DFT results

crystal & space group & theory & result \\
\hline
Hf6Re2WPt3 & Cmmm & GGA-PBEsol & cell volume (24 atoms) 419.0 Å³ \\
fluorite-type PtSn2 & Fm-3m & GGA-PBE & conventional cell volume (Z = 4) 286.3 Å³ \\
Mg2LaAu4Zn & R-3m & r2SCAN+D3(BJ) & unit cell volume (hexagonal axes) 472.8 Å³; number of atoms in the cell 24; volume per atom 19.70 Å³ \\
Sn$_4$PdSr$_5$ & P$\bar{1}$ & r²SCAN & unit cell volume 674.6 Å³; number of formula units Z 2 \\
PbKCsCl$_6$ & P312 & r2SCAN+rVV10 & unit cell volume 336.4 Å³; number of formula units Z 1; volume per atom 37.38 Å³ \\
pyrite-type GeN$_2$ & - & r²SCAN & unit cell volume 102.7 Å³; number of atoms in the cell 12 \\
Cu$_3$Ba$_4$TlO$_8$ & I4/mmm & r2SCANh & unit cell volume 530.2 Å³; number of formula units Z 2 \\
InZnScLu & I4/mmm & PET-MAD-S 1.6 (machine-learned potential) & cell volume (Z = 4) 344.7 Å³ \\
Al$_2$Ga$_4$N$_3$AsP$_2$ & R3 & r²SCAN & cell volume (hexagonal axes) 562.2 Å³; number of formula units Z 3 \\
hcp indium metal & - & HISS & unit cell volume (2 atoms) 53.00 Å³; volume per atom 26.50 Å³ \\
aluminium monoselenide (AlSe) & P$\bar{6}$m2 & r2SCAN+rVV10 & unit-cell volume (Z = 4) 199.9 Å³ \\
tetragonal bismuth(III) oxychloride & P4/nmm & PBE+D3(BJ) & volume of the unit cell 111.9 Å³; number of atoms in the cell 6 \\
Al$_{10}$Co$_4$TiTa & C2/m & HSE06 & cell volume 442.6 Å³; number of formula units Z 2 \\
manganese(III) arsenate (MnAsO$_4$) & Pnc2 & r2SCAN+U & unit-cell volume (12 atoms) 115.0 Å³ \\
InAl$_2$AsBi$_2$ & P3m1 & MS1 & conventional cell volume (Z = 1) 185.8 Å³; volume per atom 30.96 Å³ \\
calcium digermanide (CaGe$_2$) & I4$_1$/amd & r²SCAN & unit cell volume 274.6 Å³; number of atoms in the cell 12 \\